- ReSi₂O₃(PO₄)₃ in P1̄: r2SCAN meta-GGA avg. Bader vol. (Re) 9.1 Å^3, avg. Bader vol. (Si) 2.6 Å^3, avg. Bader vol. (P) 2.6 Å^3, avg. Bader vol. (O) 15.3 Å^3
- SmNiSi₂ in Cmcm: r2SCAN meta-GGA avg. Bader vol. (Sm) 17.5 Å^3, avg. Bader vol. (Ni) 14.7 Å^3, avg. Bader vol. (Si) 17.3 Å^3
- RbAu(IO₃)₄ in C2: r2SCAN meta-GGA avg. Bader vol. (Rb) 25.2 Å^3, avg. Bader vol. (Au) 19.1 Å^3, avg. Bader vol. (I) 17.0 Å^3, avg. Bader vol. (O) 15.7 Å^3
- C₃₉H₃₂CuIOP₂ in P1: r²SCAN+rVV10 avg. Bader vol. (Cu) 16.6 Å^3, avg. Bader vol. (H) 6.8 Å^3, avg. Bader vol. (C) 11.2 Å^3, avg. Bader vol. (P) 11.2 Å^3, avg. Bader vol. (O) 12.3 Å^3, avg. Bader vol. (I) 55.8 Å^3
- RbFePaO₅ in C2/c: r²SCAN+U avg. Bader vol. (Rb) 25.7 Å^3, avg. Bader vol. (Fe) 9.8 Å^3, avg. Bader vol. (Pa) 15.9 Å^3, avg. Bader vol. (O) 17.0 Å^3
- Mg₅PdGa₄ in P4/mmm: r2SCAN meta-GGA avg. Bader vol. (Mg) 6.3 Å^3, avg. Bader vol. (Pd) 28.2 Å^3, avg. Bader vol. (Ga) 30.0 Å^3
- KAlCr₂O₈ in P3̄m1: r2SCAN meta-GGA avg. Bader vol. (K) 19.0 Å^3, avg. Bader vol. (Al) 3.1 Å^3, avg. Bader vol. (Cr) 7.3 Å^3, avg. Bader vol. (O) 16.6 Å^3
- Zr₂Ni₂Pd₂InAl in P4̄m2: r2SCAN meta-GGA avg. Bader vol. (Zr) 13.3 Å^3, avg. Bader vol. (Ni) 16.4 Å^3, avg. Bader vol. (Pd) 20.7 Å^3, avg. Bader vol. (In) 18.1 Å^3, avg. Bader vol. (Al) 9.6 Å^3
- TiNiPd₆ in P4/mmm: r2SCAN meta-GGA avg. Bader vol. (Ti) 9.4 Å^3, avg. Bader vol. (Ni) 11.5 Å^3, avg. Bader vol. (Pd) 15.8 Å^3
- Sc₂IBr₂ in C2/m: r²SCAN+rVV10 avg. Bader vol. (Sc) 16.6 Å^3, avg. Bader vol. (I) 43.2 Å^3, avg. Bader vol. (Br) 36.6 Å^3
- MnRh₂IrO₈ in Cmmm: r²SCAN+U avg. Bader vol. (Mn) 6.8 Å^3, avg. Bader vol. (Rh) 10.8 Å^3, avg. Bader vol. (Ir) 11.5 Å^3, avg. Bader vol. (O) 10.3 Å^3
- Sc₃Co₂Si₂ in Pbcm: r2SCAN meta-GGA avg. Bader vol. (Sc) 11.5 Å^3, avg. Bader vol. (Co) 17.8 Å^3, avg. Bader vol. (Si) 21.2 Å^3
- MgZrAu₂ in P4/mmm: r2SCAN meta-GGA avg. Bader vol. (Mg) 5.8 Å^3, avg. Bader vol. (Zr) 14.6 Å^3, avg. Bader vol. (Au) 27.1 Å^3
- NaNi₂P₃O₁₀ in P2₁/m: r²SCAN+U avg. Bader vol. (Na) 8.4 Å^3, avg. Bader vol. (Ni) 8.9 Å^3, avg. Bader vol. (P) 2.8 Å^3, avg. Bader vol. (O) 14.0 Å^3
- Ag₃F₄ in I4̄2d: r2SCAN meta-GGA avg. Bader vol. (Ag) 16.0 Å^3, avg. Bader vol. (F) 11.6 Å^3
- V₂Mn₄Al₃ in P3̄m1: r2SCAN meta-GGA avg. Bader vol. (V) 12.4 Å^3, avg. Bader vol. (Mn) 15.5 Å^3, avg. Bader vol. (Al) 12.9 Å^3
- Ti₆CuSn₂ in P6̄2m: r2SCAN meta-GGA avg. Bader vol. (Ti) 13.5 Å^3, avg. Bader vol. (Cu) 21.7 Å^3, avg. Bader vol. (Sn) 29.1 Å^3
- NaCeO₂ in I4₁/amd: r²SCAN+U avg. Bader vol. (Na) 8.9 Å^3, avg. Bader vol. (Ce) 18.5 Å^3, avg. Bader vol. (O) 17.7 Å^3
- Y₃Si₂ in Immm: r2SCAN meta-GGA avg. Bader vol. (Y) 19.4 Å^3, avg. Bader vol. (Si) 30.9 Å^3
- Co₇Ni₅ in Pmm2: r2SCAN meta-GGA avg. Bader vol. (Co) 10.5 Å^3, avg. Bader vol. (Ni) 10.8 Å^3
- BaSnGe in P3m1: r2SCAN meta-GGA avg. Bader vol. (Ba) 29.5 Å^3, avg. Bader vol. (Sn) 35.4 Å^3, avg. Bader vol. (Ge) 31.1 Å^3
- FrBi₂Cl₇ in Cmmm: r²SCAN+rVV10 avg. Bader vol. (Fr) 43.4 Å^3, avg. Bader vol. (Bi) 19.5 Å^3, avg. Bader vol. (Cl) 31.9 Å^3
- Mg₅Ni in Pmma: r2SCAN meta-GGA avg. Bader vol. (Mg) 13.5 Å^3, avg. Bader vol. (Ni) 51.5 Å^3
- VCuSb in P4/nmm: r2SCAN meta-GGA avg. Bader vol. (V) 11.5 Å^3, avg. Bader vol. (Cu) 14.2 Å^3, avg. Bader vol. (Sb) 24.3 Å^3